## CaPdIn6 in P4/mmm
r2SCAN results
reflectance (450 nm): 70 %
reflectance (550 nm): 68 %
reflectance (633 nm): 66 %
reflectance (650 nm): 65 %

## Ca2Ge (011) on a Cu2HgGeS4 (110) substrate
r²SCAN+rVV10 with HSE06 band edges results
valence offset (film less substrate): 0.746 eV
conduction offset (film less substrate): 0.358 eV